Simulation summary

MgNi2Pt9 [P4/mmm] by r2SCAN meta-GGA => energy above hull 13 meV/atom, cohesive energy 5.45 eV/atom, states at Fermi level 1.04 per eV per atom, unenhanced Sommerfeld coefficient 29.4 mJ/(mol K²), density 18.04 g/cm³, formation energy with spin-orbit coupling -0.252 eV/atom
AlGe4Ni15 [P4/mmm, no. 123] by r2SCAN meta-GGA => energy above hull 0.0 meV/atom, cohesive energy 4.73 eV/atom, states at Fermi level 0.53 per eV per atom, unenhanced Sommerfeld coefficient 25.0 mJ/(mol K²), density 9.03 g/cm³
CaGa2Ni2 [P4/nmm, no. 129] by r2SCAN meta-GGA => energy above hull 50 meV/atom, cohesive energy 3.86 eV/atom, states at Fermi level 0.60 per eV per atom, unenhanced Sommerfeld coefficient 7.05 mJ/(mol K²), density 6.01 g/cm³
MgPd4Pt [Cmmm, no. 65] by r2SCAN meta-GGA => energy above hull 3 meV/atom, cohesive energy 4.33 eV/atom, states at Fermi level 1.06 per eV per atom, unenhanced Sommerfeld coefficient 15.00 mJ/(mol K²), density 11.86 g/cm³, formation energy with spin-orbit coupling -0.359 eV/atom
In6NiY [P4/mmm, no. 123] by r2SCAN meta-GGA => energy above hull 134 meV/atom, cohesive energy 3.10 eV/atom, states at Fermi level 0.35 per eV per atom, unenhanced Sommerfeld coefficient 6.64 mJ/(mol K²), density 7.35 g/cm³
Ag2Au8Cr [P-1, no. 2] by r2SCAN meta-GGA => energy above hull 19 meV/atom, cohesive energy 3.38 eV/atom, states at Fermi level 0.29 per eV per atom, unenhanced Sommerfeld coefficient 7.6 mJ/(mol K²), density 16.09 g/cm³, formation energy with spin-orbit coupling -0.056 eV/atom
InCrSe2 [R-3m] by r2SCAN meta-GGA => energy above hull 126 meV/atom, cohesive energy 3.32 eV/atom, states at Fermi level 0.27 per eV per atom, unenhanced Sommerfeld coefficient 2.56 mJ/(mol K²), density 5.69 g/cm³
CuSb4Y2 [P-4m2, no. 115] by r2SCAN+rVV10 => energy above hull 7 meV/atom, cohesive energy 4.23 eV/atom, states at Fermi level 0.31 per eV per atom, unenhanced Sommerfeld coefficient 5.11 mJ/(mol K²), density 6.92 g/cm³, formation energy with spin-orbit coupling -0.806 eV/atom